{"formula": "CaFeCoP₂", "sg": "I-4m2", "xc": "DFT-LDA", "unit cell volume (Z = 2) [Å³]": 133.3}
{"formula": "ordered In₀.₅Al₀.₅Sb", "sg": "P-4m2", "xc": "DFT-LDA", "conventional cell volume (4 atoms) [Å³]": 122.4}
{"formula": "Y₂VAsO₈", "sg": "I-4", "xc": "r2SCANh", "unit-cell volume [Å³]": 280.1, "number of formula units Z": 2}
{"formula": "AgLaPt₂Al₂", "sg": "P-3m1", "xc": "r2SCAN+SOC", "conventional cell volume (Z = 1) [Å³]": 115.8}
{"formula": "gallium mononitride", "xc": "GGA-PBEsol", "conventional cell volume (4 atoms) [Å³]": 45.48}
{"formula": "CeCu2Si2", "sg": "I4/mmm", "xc": "r2SCAN, at 300 K with vibrations", "volume of the conventional unit cell [Å³]": 166.1, "number of formula units Z": 2}
{"formula": "KTlBiH", "sg": "P3m1", "xc": "vdW-DF2", "unit-cell volume (4 atoms) [Å³]": 135.0}
{"formula": "Ba2NiP2", "sg": "I4/mmm", "xc": "GGA-PBEsol", "unit cell volume [Å³]": 300.8, "number of atoms in the cell": 10, "volume per atom [Å³]": 30.08}